Computed values

| Crystal | Space group | Theory | Remark | Bulk modulus divided by modulus of rigidity | Longitudinal elastic wave velocity (vl) [km s⁻¹] | Transverse sound velocity [km s⁻¹] | Average speed of sound [km s⁻¹] | Debye temperature θD [K] | Minimal lattice thermal conductivity (k_min) [W/(m K)] |
|---|---|---|---|---|---|---|---|---|---|
| europous iodide | Pnma, No. 62 | r2SCAN+rVV10 | - | 1.96 | 2.49 | 1.37 | 1.53 | 132 | 0.25 |
| RhGaCoO4 | P4_122, No. 91 | r2SCAN+U | - | 2.75 | 6.71 | 3.32 | 3.73 | 503 | 1.5 |
| CrV2Si6 | C222, No. 21 | r2SCAN | metallic, and in good metals electrons carry most of the heat | 1.13 | 9.14 | 5.82 | 6.40 | 826 | 2.2 |
| lutetium digermanate | C2/m, No. 12 | r2SCAN | - | 2.56 | 5.66 | 2.87 | 3.22 | 402 | 1.1 |
| CrSmS3 | Pnma, No. 62 | r2SCAN | - | 1.71 | 5.67 | 3.25 | 3.61 | 405 | 0.96 |
| VIr2Si | P4/mmm, No. 123 | r2SCAN | metallic, and in good metals electrons carry most of the heat | 1.68 | 5.67 | 3.27 | 3.63 | 454 | 1.2 |
| Rh3Ni3Ti2 | Pmmm, No. 47 | r2SCAN | metallic, and in good metals electrons carry most of the heat | 1.96 | 6.32 | 3.48 | 3.88 | 494 | 1.4 |
| IrFeZr2 | Fm-3m, No. 225 | r2SCAN | metallic, and in good metals electrons carry most of the heat | 2.74 | 4.91 | 2.43 | 2.73 | 315 | 0.81 |